Computed values

Calculations on MoI3 (molybdenum triiodide) [P6_3/mcm] (at 600 K) with r²SCAN+U+rVV10 yield an a-axis lattice thermal conductivity of 0.27 W/m-K, a b-axis lattice thermal conductivity of 0.27 W/m-K and a lattice thermal conductivity along the c axis of 2.9 W/m-K.

Calculations on BaC4O4 [I4/mcm] with r²SCAN yield an electron mass m* in the basal (ab) plane of 11 m0 and an electron effective mass along c of 1.9 m0.

Calculations on Cs5Cu3I2Cl6 [Cmcm] with r²SCAN+rVV10 shifted to the HSE06 gap yield a RI at 589 nm (along a) of 1.82, a refractive index n along [010] at λ = 589 nm of 1.85 and a n (E ∥ c, λ = 589 nm) of 1.85.

Calculations on a H interstitial defect in Ba4Sb6O19 [I23] (in the growth that favours it most) with r²SCAN with HSE06 band edges yield a defect formation energy of the +1 charge state for E_F at the valence band edge of -2.33 eV.

Calculations on the lanthanum copper zinc silicide La2CuZnSi2 [P-6m2] with r²SCAN yield an interband contribution to ε_2 at 3 eV of 11 and an interband contribution to ε_2 at 5 eV of 9.4.

Calculations on Ra4SrH10 [R-3m] with r²SCAN yield an E_hull of 49 meV per atom, a cohesive energy (E_coh) of 2.58 eV/atom, a density ρ of 5.02 g/cc and a ΔH_f (incl. SOC) of -0.514 eV/atom.

Calculations on C14H12InN5O8 [Aea2] with r²SCAN+rVV10 shifted to the HSE06 gap yield a RI at 589 nm (along a) of 1.70, a refractive index n along [010] at λ = 589 nm of 1.73 and a n (E ∥ c, λ = 589 nm) of 1.73.

With HSE06 + SOC, we obtain for negative charge carriers (e⁻) in Tl2C2O4 (thallium(I) oxalate) [P2_1/c] a peak τ-scaled power factor σS²/τ at 300 K of 13 ×10¹⁰ W/(m K² s), a peak τ-scaled power factor σS²/τ at 600 K of 30 ×10¹⁰ W/(m K² s) and a peak τ-scaled power factor σS²/τ at 900 K of 40 ×10¹⁰ W/(m K² s).

Calculations on monoclinic benzene (C6H6) [P2_1/c] (at 1.5 GPa) with r²SCAN+D3(BJ) (remark: doubtful) yield a hole effective mass (harmonic mean over directions) of 2.068 m0.

With PBEsol+DMFT, we obtain for the W-Pd-Au compound WPd2Au [R-3m] a largest paramagnetic-state d-shell local moment at long times of 0.040 Bohr magnetons, a largest equal-time local magnetic moment of any d shell of 0.744 Bohr magnetons and a mass enhancement m*/m of 1.035.

With r²SCAN+U, we obtain for Cu4ZnTa2SbO12 [P1] a ΔH_f of -1.81 eV/atom.

With r²SCAN shifted to the HSE06 gap, we obtain for the magnesium cadmium titanium oxide MgCdTi2O6 [R3] a refractive index extrapolated to infinite wavelength of 2.12, an ion-clamped dielectric constant of 4.50, a refractive index n (λ = 589 nm) of 2.18, a static electronic birefringence of 0.147, a 589 nm birefringence of 0.163 and an Abbe no. of 27.